At the DFT (r2SCAN) level, Rh2RuTa (space group P4/mmm) shows a unit cell volume of 58.01 Å³ and a number of atoms in the cell of 4.
At the MACE-MPA-0 (machine-learned potential) level, TaNbCo4 (space group P-3m1) shows a unit cell volume of 153.7 Å³ and a number of formula units Z of 2.